Computed values

According to GGA-PBE, rhombohedral intermetallic Pu₂Pt₃Ga (R3̄m) has a volume of the unit cell (hexagonal axes, 18 atoms) of 342.9 Å³. According to SG4, orthorhombic Al₂S₂Se₂Sr (Cccm) has a volume of the unit cell of 682.5 Å³ and a number of formula units Z of 4. At the WC level, cubic Ag₃Ge (silver germanide) (Pm3̄m) shows a volume of the unit cell of 67.62 Å³ and a number of atoms in the cell of 4. According to GGA-PBE, Cr3Si-type Nb₃Sb has a volume of the unit cell (Z = 2) of 148.2 Å³. According to GGA-PBE, monoclinic Cd₅SSe₅Zn (Pm) has a volume of the unit cell of 336.5 Å³ and a number of formula units Z of 1. According to GGA-PBE, Ni2In-type Mn₂Sn (remark: doubtful) has a volume of the unit cell of 95.76 Å³, a number of formula units Z of 2 and a volume per atom of 15.96 Å³. At the r²SCAN level, Co2PtTe4 (Fd-3m) shows a volume of the unit cell (56 atoms) of 1241 Å³. At the PET-MAD-S 1.6+D3(BJ) (machine-learned potential) level, monoclinic AlAs₄BiIn₄ (Cm) shows a volume of the unit cell of 574.1 Å³ and a number of atoms in the cell of 20.